According to r2SCAN+rVV10, S4I2O15 [P1, No. 1] has a cell volume (21 atoms) of 297.2 Å³. According to DFT-LDA, cristobalite-type germanium dioxide [P41212, No. 92] has a unit cell volume (12 atoms) of 164.5 Å³. According to r2SCAN meta-GGA, ordered BaSrZn0.5Hg0.5Bi2 [Cm, No. 8] has a volume of the unit cell (20 atoms) of 731.0 Å³. At the PBE0-1/3 level, ordered CoPSe0.25S0.75 [R3, No. 146] shows a unit cell volume (hexagonal axes) of 481.5 Å³ and a number of atoms in the cell of 36. According to MACE-MPA-0 (machine-learned potential), MnZrO4 [P21/c, No. 14] has a cell volume of 138.8 Å³, a number of formula units Z of 2 and a volume per atom of 11.57 Å³. According to r2SCAN meta-GGA, NbK2FrO4 [I-42m, No. 121] has a conventional cell volume (16 atoms) of 351.5 Å³. At the HSE06 hybrid DFT level, PtZn4O6 [Immm, No. 71] shows a cell volume (88 atoms) of 952.2 Å³ and a volume per atom of 10.82 Å³. According to HSEsol, SnLa2Se3 [P-4m2, No. 115] has a unit cell volume (6 atoms) of 157.3 Å³. According to r2SCAN+rVV10, Sn5Te6 [R-3m, No. 166] has a unit-cell volume (hexagonal axes, 33 atoms) of 1050 Å³. According to GFN1-xTB (tight binding), SnSiGe2 [I-42d, No. 122] has a cell volume V of 403.1 Å³ and a number of formula units Z of 4. At the r2SCAN+rVV10 level, AlK3Cs6Sb4 [P63/mmc, No. 194] shows a conventional cell volume (Z = 2) of 1190 Å³. According to DFT (PBE), magnesium diboride (MgB2) [Cmmm, No. 65] has a volume of the conventional unit cell (Z = 2) of 57.62 Å³. According to DFT-LDA, Zn5Sc6Si [Cmmm, No. 65] has a conventional cell volume of 407.7 Å³ and a number of atoms in the cell of 24. At the r2SCAN meta-GGA level, GaPd4Sc2Ca [R-3m, No. 166] shows a unit-cell volume (hexagonal axes, Z = 3) of 432.5 Å³. At the BEEF-vdW level, Ti3Se5Te [P3m1, No. 156] shows a unit cell volume of 220.6 Å³ and a number of formula units Z of 1. At the DFT (PBEsol) level, CoMnF4 [Cmmm, No. 65] shows a unit cell volume (Z = 2) of 144.4 Å³.